Simulation summary

Crystal; System; Theory; Remark; Standard deviation over sites of the transition level above valence band (0/-1) [eV]
glassy Nb2O5; Hf dopant on a Nb site (Hf_{Nb}); HSE06; "this method failed its lab check; a learned potential made the glass"; 0.27